Computed values

formula, space group, method, remark, result
AlCuAgPt, No. 131, HSE, -, conventional cell volume (Z = 2) 116.4 Å³
Ir₃CoTi₄La₂, No. 38, r²SCAN, -, unit cell volume 388.8 Å³; number of atoms in the cell 20
RbAlO2, P2/m, r²SCAN, -, conventional cell volume 259.8 Å³; number of atoms in the cell 16; volume per atom 16.24 Å³
Cd₂Sn₂MgS₅, No. 44, DFT-LDA, -, unit cell volume (Z = 2) 410.9 Å³
TaSeS, No. 6, r²SCAN, -, conventional cell volume 132.1 Å³; number of atoms in the cell 6
BiSrTe₂Br, No. 156, HSE06+D3, -, volume of the unit cell (5 atoms) 171.8 Å³; volume per atom 34.36 Å³
Ga₃Ag₂Mg, No. 65, r²SCAN, -, unit cell volume (Z = 2) 212.4 Å³
cubic perovskite NbCaO₃, -, r²SCAN, -, unit cell volume 63.86 Å³; number of atoms in the cell 5
Zn₂Ta, No. 227, r2SCAN+rVV10, -, unit cell volume (24 atoms) 345.1 Å³
SiSn, No. 186, DFT-LDA, -, unit cell volume (12 atoms) 310.2 Å³; volume per atom 25.85 Å³
NaICl₂, No. 194, MACE-MPA-0 (machine-learned potential), -, unit-cell volume (Z = 2) 278.2 Å³
InKS₂, No. 15, DFT-LDA, -, cell volume V (64 atoms) 1681 Å³
Ti4CoGa5, P4/mmm, r²SCAN, -, cell volume V (10 atoms) 147.1 Å³
CoMnYGe₂, No. 22, HSE, doubtful: the cell isn't fully relaxed, unit cell volume (20 atoms) 354.3 Å³
Si3C2Ge, P3m1, GGA-PBE, -, cell volume V (6 atoms) 79.00 Å³
CoKCsF₄, No. 1, PBE+U, -, unit-cell volume (28 atoms) 510.4 Å³; volume per atom 18.23 Å³